DFT-r2SCAN gives Pt4GeAs7 in R3, No. 146 a calculated density of 10.49 g/cm3, a signed distance to the hull of all other phases (positive above) of 26 meV per atom, a crystal binding energy relative to isolated atoms of 4.41 eV atom⁻¹ and a density of states at the Fermi level of 0.34 per eV per atom.

r2SCAN+rVV10 predicts that RhAsSe in R3, No. 146 has a calculated density of 8.10 g/cm3, a signed distance to the hull of all other phases (positive above) of 21 meV per atom and a crystal binding energy relative to isolated atoms of 4.52 eV atom⁻¹. As measured, RhAsSe (pyrite type, Pa-3) has a density of 8.16 g/cm³ (298 K, X-ray density).

DFT-r2SCAN predicts that Mn2FeGa in Imm2, No. 44 has a calculated density of 7.51 g/cm3, a signed distance to the hull of all other phases (positive above) of 36 meV per atom, a crystal binding energy relative to isolated atoms of 3.61 eV atom⁻¹ and a density of states at the Fermi level of 0.45 per eV per atom.

DFT-r2SCAN gives BaHfTe3 in Pnma, No. 62 a calculated density of 6.81 g/cm3, a signed distance to the hull of all other phases (positive above) of 13 meV per atom and a crystal binding energy relative to isolated atoms of 4.48 eV atom⁻¹.

r2SCAN+rVV10 gives Ni2Te4Br in Cmcm, No. 63 a calculated density of 6.65 g/cm3, a signed distance to the hull of all other phases (positive above) of 66 meV per atom, a crystal binding energy relative to isolated atoms of 3.29 eV atom⁻¹ and a density of states at the Fermi level of 0.42 per eV per atom.

DFT-r2SCAN predicts that TiRu4AlSi2 in P4/mmm, No. 123 has a calculated density of 8.59 g/cm3, a signed distance to the hull of all other phases (positive above) of 2 meV per atom, a crystal binding energy relative to isolated atoms of 6.21 eV atom⁻¹ and a density of states at the Fermi level of 0.26 per eV per atom.

r2SCAN+rVV10 gives amorphous aluminum silicon boron oxide (Si/(Al+Si+B) = 0.22, B/(Al+Si+B) = 0.19) (remark: a learned potential made the glass) a mass density (ρ) of 2.797 g/cm3, an elastic modulus of 118.859 GPa, an average cation coordination of 4.242, an average bond distance of 1.717 Å and a ΔEf of -3.002 eV atom⁻¹.

DFT-r2SCAN gives amorphous Zr-Ta-Ca-Mg alloy (30 at.% Ta, 20 at.% Ca and 8 at.% Mg, balance Zr) (remark: a learned potential made the glass) a mass density (ρ) of 6.784 g/cm3, a mean coordination number of 12.093, an average bond distance of 3.249 Å and a ΔEf of 0.276 eV atom⁻¹.

r2SCAN+U gives Fe2WO5 in Cc a calculated density of 6.78 g/cm3 and a signed distance to the hull of all other phases (positive above) of 53 meV per atom.

r2SCAN+U predicts that MoSiO5 in P4/n has a calculated density of 3.96 g/cm3 and a signed distance to the hull of all other phases (positive above) of 35 meV per atom.

r2SCAN+rVV10 gives a-ITZO (Sn:In:Zn = 62:26:12) (remark: a learned potential made the glass) a mass density (ρ) of 6.54 g/cm3.

DFT-r2SCAN gives Zn2PN3 in Cmce, No. 64 a calculated density of 5.602 g/cm3, a nearest-neighbor distance averaged over all atoms of 1.750 Å, a lattice parameter a of 5.190 Å, a unit-cell edge length b of 9.467 Å, a c-axis lattice parameter of 9.833 Å and a mean first-shell distance at the Zn site of 2.325 Å.

r2SCAN+D3(BJ) predicts that Ti2SSe3 in P-1, No. 2 has a calculated density of 4.622 g/cm3, a nearest-neighbor distance averaged over all atoms of 2.470 Å, a lattice parameter a of 6.522 Å, a unit-cell edge length b of 6.994 Å, a c-axis lattice parameter of 6.995 Å and an average nearest-neighbor distance at the 6-coordinate Ti site of 2.515 Å.

r2SCAN+U predicts that UNb3O10 in Fddd, No. 70 has a calculated density of 5.91 g/cm3.

DFT-r2SCAN predicts that Mn3Sn2Ge in P6/mmm, No. 191 has a calculated density of 7.29 g/cm3, a signed distance to the hull of all other phases (positive above) of 91 meV per atom, a crystal binding energy relative to isolated atoms of 3.37 eV atom⁻¹ and a density of states at the Fermi level of 0.38 per eV per atom.

r2SCAN+rVV10 gives BiAuHfTe4 in P63mc, No. 186 a calculated density of 8.24 g/cm3, a signed distance to the hull of all other phases (positive above) of 117 meV per atom, a crystal binding energy relative to isolated atoms of 3.70 eV atom⁻¹ and a density of states at the Fermi level of 0.45 per eV per atom.

DFT-r2SCAN gives orthorhombic La2CoO4 in Cmce a calculated density of 6.936 g/cm3, a nearest-neighbor distance averaged over all atoms of 2.166 Å, a lattice parameter a of 5.408 Å, a unit-cell edge length b of 12.66 Å, a c-axis lattice parameter of 5.603 Å and a mean bond length at the Co site for 4-fold coordination of 1.957 Å. When it is measured, a = 3.896, c = 12.66 Å (distorted K2NiF4 type, pseudo-tetragonal cell, on the paper's own axes).

DFT-r2SCAN gives ScRhBi2 in P4/nmm, No. 129 a calculated density of 10.2 g/cm3.

DFT-r2SCAN gives LuMnSn2 in P21/m, No. 11 a calculated density of 8.33 g/cm3, a signed distance to the hull of all other phases (positive above) of 195 meV per atom, a crystal binding energy relative to isolated atoms of 3.74 eV atom⁻¹ and a density of states at the Fermi level of 0.54 per eV per atom.

DFT-r2SCAN gives CsAg2CdF5 in Immm, No. 71 a calculated density of 5.823 g/cm3, a nearest-neighbor distance averaged over all atoms of 2.339 Å, a lattice parameter a of 4.408 Å, a unit-cell edge length b of 6.322 Å, a c-axis lattice parameter of 11.38 Å and an average nearest-neighbor distance at the 7-coordinate Ag site of 2.612 Å.

r2SCAN+U gives InCrO2 in R-3m, No. 166 a calculated density of 6.53 g/cm3.

r2SCAN+U gives NaCrAs2O7 in C2, No. 5 a calculated density of 4.24 g/cm3.

DFT-HSE06 gives Ba3SrAg4Te6 in Cm, No. 8 a calculated density of 6.082 g/cm3, a nearest-neighbor distance averaged over all atoms of 3.038 Å, a lattice parameter a of 17.22 Å, a unit-cell edge length b of 4.651 Å, a c-axis lattice parameter of 13.62 Å and a β (conventional cell) of 121.9 degrees.

DFT-r2SCAN gives amorphous Mg7Ga2Zn alloy (remark: a learned potential made the glass) a mass density (ρ) of 3.05 g/cm3.

DFT-r2SCAN predicts that Al3BC in P63mc has a calculated density of 2.84 g/cm3, a signed distance to the hull of all other phases (positive above) of 31 meV per atom and a crystal binding energy relative to isolated atoms of 5.08 eV atom⁻¹.

a learned potential gives a-Te-Ge-Sb (23 at.% Ge and 17 at.% Sb, balance Te) a mass density (ρ) of 5.720 g/cm3, a number density of atoms of 30.224 atoms/nm³ and a mean coordination number of 3.042.

rev-vdW-DF2 predicts that (SF6)7(SeF6) in Im-3m has a calculated density of 2.48 g/cm3 and a signed distance to the hull of all other phases (positive above) of 7 meV per atom.

r2SCAN+rVV10 predicts that Sc5Si3C in P63/mcm, No. 193 has a calculated density of 3.37 g/cm3, a signed distance to the hull of all other phases (positive above) of 47 meV per atom, a crystal binding energy relative to isolated atoms of 5.60 eV atom⁻¹ and a density of states at the Fermi level of 0.61 per eV per atom.

rVV10 gives Sb2AsP9 in P1, No. 1 a calculated density of 3.684 g/cm3, a nearest-neighbor distance averaged over all atoms of 2.352 Å, a lattice parameter a of 5.756 Å, a unit-cell edge length b of 6.796 Å, a c-axis lattice parameter of 7.246 Å and a mean bond length at the As site for 3-fold coordination of 2.458 Å.

r2SCAN+rVV10 gives K3Ge(OH)S3·H2O in P-1, No. 2 a calculated density of 2.38 g/cm3, a signed distance to the hull of all other phases (positive above) of -23 meV per atom and a crystal binding energy relative to isolated atoms of 3.66 eV atom⁻¹. Experiment gives K3GeS3(OH)(H2O) (triclinic) a density of 2.306 g/cm³ (203 K, calculated from X-ray cell).

r2SCAN+rVV10 gives Rb4Li8Bi3 in P-3m1, No. 164 a calculated density of 3.21 g/cm3, a signed distance to the hull of all other phases (positive above) of 23 meV per atom, a crystal binding energy relative to isolated atoms of 2.06 eV atom⁻¹ and a density of states at the Fermi level of 0.20 per eV per atom.

DFT-r2SCAN gives Co2Al2GaSi in Imma, No. 74 a calculated density of 5.531 g/cm3, a nearest-neighbor distance averaged over all atoms of 2.403 Å, a lattice parameter a of 5.380 Å, a unit-cell edge length b of 5.395 Å, a c-axis lattice parameter of 11.16 Å and an average nearest-neighbor distance at the 9-coordinate Ga site of 2.564 Å.